DFT results

We ran r²SCAN on IrAsTe (P213) and found that its compression modulus is 152 GPa.
When rhombohedral Sr₃CaRhO₆ (R3̄c, no. 167) is calculated with r²SCAN, the compression modulus is 112 GPa.
When tetragonal Ru₂TaSn (I4/mmm, no. 139) is calculated with r²SCAN, the compression modulus is 245 GPa.
We ran r2SCAN+rVV10 on orthorhombic Ba₃GaS₄Cl (Pnma, no. 62) and found that its compression modulus is 46 GPa.
We ran r²SCAN on tetragonal Ti₄MnSb₂ (I4/mcm, no. 140) and found that its compression modulus is 84 GPa.
We ran MACE-MPA-0 (machine-learned potential) on tetragonal Hf₈CoRhZn₂ (I4/mmm, no. 139) and found that its compression modulus is 127 GPa.
When tetragonal Fe₂WCSn (P4/mmm, no. 123) (at the lattice parameters of Fe₂CrCSn) is calculated with HSE, the compression modulus is 129 GPa.
When cubic PbWO₃ (Pm3̄m, no. 221) is calculated with vdW-DF3-opt1, the compression modulus is 216 GPa.
When orthorhombic CrMnPt₂ (Pmmm, no. 47) is calculated with r²SCAN, the compression modulus is 187 GPa.
When brucite Mg(OH)₂ (P3̄m1, no. 164) is calculated with r2SCAN+D4, Reuss's bound, as under hydrostatic pressure, the compression modulus is 52 GPa. As measured, Mg(OH)2 (P-3m1) has a bulk modulus of 40 GPa (brucite, 298 K).
We ran GGA-PBEsol on tetragonal SrCoSi (P4/nmm, no. 129) and found that its compression modulus is 41 GPa.
When tetragonal HfPd₅Ge (P4/mmm, no. 123) is calculated with r²SCAN, the compression modulus is 177 GPa.